First-principles data

PET-OMAD-S (machine-learned potential) run on ZrPt2Cu (I4/mmm) finished: G_Hill = 74.50 GPa, aggregate Young's modulus Y (VRH) = 198.3 GPa, elastic stiffness c11 = 246.6 GPa, elastic stiffness c12 = 173.9 GPa, elastic stiffness c13 = 155.5 GPa, elastic stiffness c33 = 298.0 GPa
SevenNet-l3i5 (machine-learned potential) run on LiSi2Sb3 (Imm2) finished: G_Hill = 10.95 GPa, aggregate Young's modulus Y (VRH) = 30.05 GPa, Hill-averaged Poisson ratio = 0.371, longitudinal sound velocity v_l (polycrystalline) = 3.543 km s⁻¹, v_t (polycrystal) = 1.603 km s⁻¹, elastic Debye temperature θ_D = 177.6 K
GGA-PBEsol run on HgZn3SeTeS2 (Pmm2) finished: G_Hill = 23.80 GPa, aggregate Young's modulus Y (VRH) = 63.27 GPa, highest zone-center phonon frequency of the computed cell = 304.5 cm^-1, energy relative to the composition-weighted average of HgZn3SeTe3 and HgZn3SeS3 in their Pmm2 forms = 19.07 meV/atom, Hill-averaged Poisson ratio = 0.329, longitudinal sound velocity v_l (polycrystalline) = 3.967 km s⁻¹
rigid-ion Morse (force field) run on SrLi2O2 (I41/amd) finished: G_Hill = 27.32 GPa, aggregate Young's modulus Y (VRH) = 71.27 GPa, elastic stiffness c11 = 102.0 GPa, elastic stiffness c12 = 13.18 GPa, elastic stiffness c13 = 43.31 GPa, elastic stiffness c33 = 182.2 GPa
PET-OMat-S (machine-learned potential) run on Ti3IrN (Pm-3m) finished: G_Hill = 57.50 GPa, aggregate Young's modulus Y (VRH) = 157.4 GPa, elastic stiffness c11 = 300.6 GPa, elastic stiffness c12 = 149.6 GPa, elastic stiffness c44 = 47.87 GPa, Hill-averaged Poisson ratio = 0.369
MACE-MPA-0 (machine-learned potential) run on SrMgLa2O5 (Immm) finished: G_Hill = 40.63 GPa, aggregate Young's modulus Y (VRH) = 108.2 GPa, Hill-averaged Poisson ratio = 0.332, longitudinal sound velocity v_l (polycrystalline) = 5.352 km s⁻¹, v_t (polycrystal) = 2.686 km s⁻¹, elastic Debye temperature θ_D = 360.6 K
PET-MAD-S 1.6 (machine-learned potential) run on MgLaPt2Al2 (P-3m1) finished: G_Hill = 31.71 GPa, aggregate Young's modulus Y (VRH) = 84.18 GPa, elastic stiffness c11 = 162.4 GPa, elastic stiffness c12 = 79.42 GPa, elastic stiffness c13 = 52.31 GPa, elastic stiffness c33 = 88.21 GPa
EAM (force field) run on ordered ZrW0.5Mo1.5 (R-3m) finished: G_Hill = 91.73 GPa, aggregate Young's modulus Y (VRH) = 241.6 GPa, elastic stiffness c11 = 337.2 GPa, elastic stiffness c12 = 157.9 GPa, elastic stiffness c13 = 161.1 GPa, elastic stiffness c33 = 347.9 GPa
PET-MAD-S 1.6+D3(BJ) (machine-learned potential) run on MgSc2Te4 (R-3m) finished: G_Hill = 19.90 GPa, aggregate Young's modulus Y (VRH) = 49.46 GPa, elastic stiffness c11 = 76.25 GPa, elastic stiffness c12 = 17.79 GPa, elastic stiffness c13 = 15.84 GPa, elastic stiffness c33 = 45.49 GPa
r²SCAN+D3(BJ) run on C7H5As (Pc) finished: G_Hill = 3.17 GPa, aggregate Young's modulus Y (VRH) = 8.34 GPa, Hill-averaged Poisson ratio = 0.315
r2SCAN meta-GGA run on BaYAgTe3 (Cmcm) finished: G_Hill = 18.71 GPa, aggregate Young's modulus Y (VRH) = 48.20 GPa, Hill-averaged Poisson ratio = 0.288, longitudinal sound velocity v_l (polycrystalline) = 3.222 km s⁻¹, v_t (polycrystal) = 1.758 km s⁻¹
SevenNet-l3i5 (machine-learned potential) run on Ti3HfCN3 (P4/mmm) finished: G_Hill = 152.4 GPa, aggregate Young's modulus Y (VRH) = 384.2 GPa, elastic stiffness c11 = 528.8 GPa, elastic stiffness c12 = 145.3 GPa, elastic stiffness c13 = 144.0 GPa, elastic stiffness c33 = 482.6 GPa
PET-OMat-S (machine-learned potential) run on AgHg2InS4 (Cm) finished: G_Hill = 15.59 GPa, aggregate Young's modulus Y (VRH) = 42.22 GPa, Hill-averaged Poisson ratio = 0.354, longitudinal sound velocity v_l (polycrystalline) = 3.397 km s⁻¹, v_t (polycrystal) = 1.617 km s⁻¹, elastic Debye temperature θ_D = 182.4 K
PET-OMat-S+D3(BJ) (machine-learned potential) run on InGa5P6 (P3m1) finished: G_Hill = 43.01 GPa, aggregate Young's modulus Y (VRH) = 108.9 GPa, elastic stiffness c11 = 137.1 GPa, elastic stiffness c12 = 53.55 GPa, elastic stiffness c13 = 35.79 GPa, elastic stiffness c33 = 172.6 GPa
PET-MAD-S 1.6 (machine-learned potential) run on HfPd9Si2 (P4/mmm) finished: G_Hill = 67.07 GPa, aggregate Young's modulus Y (VRH) = 178.1 GPa, elastic stiffness c11 = 240.3 GPa, elastic stiffness c12 = 137.3 GPa, elastic stiffness c13 = 139.1 GPa, elastic stiffness c33 = 235.6 GPa
PET-MAD-S 1.6 (machine-learned potential) run on Cd2PbSiAs4 (I-42m) finished: G_Hill = 24.74 GPa, aggregate Young's modulus Y (VRH) = 64.75 GPa, elastic stiffness c11 = 76.44 GPa, elastic stiffness c12 = 45.37 GPa, elastic stiffness c13 = 45.82 GPa, elastic stiffness c33 = 80.06 GPa
SevenNet-l3i5 (machine-learned potential) run on Cd5HgSe3Te3 (P3m1) finished: G_Hill = 11.77 GPa, aggregate Young's modulus Y (VRH) = 31.93 GPa, elastic stiffness c11 = 53.06 GPa, elastic stiffness c12 = 32.52 GPa, elastic stiffness c13 = 24.95 GPa, elastic stiffness c33 = 62.02 GPa
PET-OMat-S (machine-learned potential) run on V4InGaC2 (P-6m2) finished: G_Hill = 108.8 GPa, aggregate Young's modulus Y (VRH) = 263.3 GPa, elastic stiffness c11 = 284.1 GPa, elastic stiffness c12 = 69.39 GPa, elastic stiffness c13 = 96.44 GPa, elastic stiffness c33 = 272.8 GPa
PET-OMat-S (machine-learned potential) run on Mg5ZnS2Te4 (Cm) finished: G_Hill = 15.44 GPa, aggregate Young's modulus Y (VRH) = 41.11 GPa, Hill-averaged Poisson ratio = 0.331, longitudinal sound velocity v_l (polycrystalline) = 4.138 km s⁻¹, v_t (polycrystal) = 2.080 km s⁻¹, elastic Debye temperature θ_D = 224.7 K
rigid-ion Morse (force field) run on ScZn3AlO6 (R3m) finished: G_Hill = 58.31 GPa, aggregate Young's modulus Y (VRH) = 158.0 GPa, elastic stiffness c11 = 261.9 GPa, elastic stiffness c12 = 154.8 GPa, elastic stiffness c13 = 127.4 GPa, elastic stiffness c33 = 288.6 GPa
PET-MAD-S 1.6 (machine-learned potential) run on Ta2P (I4/mcm) finished: G_Hill = 101.5 GPa, aggregate Young's modulus Y (VRH) = 259.4 GPa, elastic stiffness c11 = 356.7 GPa, elastic stiffness c12 = 126.2 GPa, elastic stiffness c13 = 141.1 GPa, elastic stiffness c33 = 247.2 GPa
MACE-MPA-0 (machine-learned potential) run on Mg4Mn3RuAl4 (Immm) finished: G_Hill = 45.47 GPa, aggregate Young's modulus Y (VRH) = 111.3 GPa, highest zone-center phonon frequency of the computed cell = 341.8 cm^-1, energy relative to the composition-weighted average of MgRuAl and MgMnAl in their Pmmm forms = -19.38 meV/atom, Hill-averaged Poisson ratio = 0.224, longitudinal sound velocity v_l (polycrystalline) = 6.070 km s⁻¹
GGA-PBEsol run on Ba2SrO3 (Immm) finished: G_Hill = 42.15 GPa, aggregate Young's modulus Y (VRH) = 107.7 GPa, Hill-averaged Poisson ratio = 0.278
MACE-MPA-0 (machine-learned potential) run on Hf4FeZn (P4/mmm) finished: G_Hill = 47.23 GPa, aggregate Young's modulus Y (VRH) = 124.5 GPa, elastic stiffness c11 = 187.3 GPa, elastic stiffness c12 = 59.07 GPa, elastic stiffness c13 = 94.93 GPa, elastic stiffness c33 = 156.4 GPa
PET-OMAD-S (machine-learned potential) run on Ag2HgSiSe2Te2 (Fmm2) finished: G_Hill = 13.53 GPa, aggregate Young's modulus Y (VRH) = 37.11 GPa, Hill-averaged Poisson ratio = 0.372, longitudinal sound velocity v_l (polycrystalline) = 3.223 km s⁻¹, v_t (polycrystal) = 1.457 km s⁻¹, elastic Debye temperature θ_D = 161.2 K
SevenNet-l3i5 (machine-learned potential) run on Sc3AlO6 (R3) finished: G_Hill = 83.79 GPa, aggregate Young's modulus Y (VRH) = 217.2 GPa, elastic stiffness c11 = 319.1 GPa, elastic stiffness c12 = 151.8 GPa, elastic stiffness c13 = 108.0 GPa, elastic stiffness c33 = 250.0 GPa
PET-OMat-S (machine-learned potential) run on Au4Cu (I4/m) finished: G_Hill = 11.89 GPa, aggregate Young's modulus Y (VRH) = 34.64 GPa, Hill-averaged Poisson ratio = 0.457, longitudinal sound velocity v_l (polycrystalline) = 2.989 km s⁻¹, v_t (polycrystal) = 0.842 km s⁻¹, elastic Debye temperature θ_D = 111.5 K
GGA-PBEsol run on Mg3Se2Te (I-4m2) finished: G_Hill = 13.57 GPa, aggregate Young's modulus Y (VRH) = 36.89 GPa, elastic stiffness c11 = 67.13 GPa, elastic stiffness c12 = 26.89 GPa, elastic stiffness c13 = 38.48 GPa
MACE-MPA-0 (machine-learned potential) run on WTi3C4 (Pmm2) finished: G_Hill = 85.23 GPa, aggregate Young's modulus Y (VRH) = 232.3 GPa, Hill-averaged Poisson ratio = 0.363, longitudinal sound velocity v_l (polycrystalline) = 7.357 km s⁻¹, v_t (polycrystal) = 3.414 km s⁻¹, elastic Debye temperature θ_D = 520.1 K
SevenNet-0+D3(BJ) (machine-learned potential) run on Mg4CdZnO6 (C2/m) finished: G_Hill = 72.66 GPa, aggregate Young's modulus Y (VRH) = 187.8 GPa, Hill-averaged Poisson ratio = 0.292, longitudinal sound velocity v_l (polycrystalline) = 6.991 km s⁻¹, v_t (polycrystal) = 3.788 km s⁻¹, elastic Debye temperature θ_D = 581.4 K
r2SCAN meta-GGA run on ordered Sn0.5Ge0.5O2 (Cmmm) finished: G_Hill = 118.9 GPa, aggregate Young's modulus Y (VRH) = 304.3 GPa, Hill-averaged Poisson ratio = 0.280, longitudinal sound velocity v_l (polycrystalline) = 7.679 km s⁻¹, v_t (polycrystal) = 4.246 km s⁻¹
r2SCAN meta-GGA run on YHfTaO6 (P-31c) finished: G_Hill = 79.13 GPa, aggregate Young's modulus Y (VRH) = 204.5 GPa, elastic stiffness c11 = 331.8 GPa, elastic stiffness c12 = 153.8 GPa, elastic stiffness c13 = 107.3 GPa